compound	space group	system	functional	remark	result
Sc3Ni8Zn	R3m	-	r²SCAN	-	main component Vzz of the EFG tensor at Zn -0.19 ×10²¹ V/m²; Zn-site field-gradient asymmetry parameter 0.00; magnitude of e²qQ/h at the Zn site 0.560 MHz; highest Zn NQR frequency 0.168 MHz
1:2 ordered perovskite barium magnesium tantalate	-	vacant barium site (Va(Ba)), Wyckoff 2d, x = 1/3, y = 2/3, z = 0.34, chemical potentials most favourable to this defect	r2SCAN with HSE06 band edges	further charges may be stable	formation energy E_f of the defect with charge +2 for a Fermi level at the top of the valence band 3.31 eV; formation energy E_f of the defect with charge 0 for a Fermi level at the top of the valence band 4.17 eV; formation energy E_f of the defect with charge -1 for a Fermi level at the top of the valence band 4.37 eV; formation energy E_f of the defect with charge -2 for a Fermi level at the top of the valence band 5.25 eV